At the r2SCAN meta-GGA level, WCrK₂N₄ (space group P1, triclinic) shows a NN Cr–N separation of 1.81 Å, a NN W–N separation of 1.86 Å and a NN K–N separation of 2.87 Å.